DFT results

Within hybrid DFT (HSE06), CuTaO3 (space group R-3c) is found to have a M_tot of 0.00 μB per formula unit.

CeSeF (space group #194) was studied in DFT (LDA) (remark: another spin order may be lower), where its magnetic moment equals 0.98 μB/formula unit.

VNb8 (space group #139) was studied in DFT (r2SCAN), where its total spin moment per formula unit equals 0.00 μB.

Ba2Zn2Te3F2 (space group I-4m2) was studied in DFT (r2SCAN), where its net magnetic moment equals 0.00 μB per formula unit.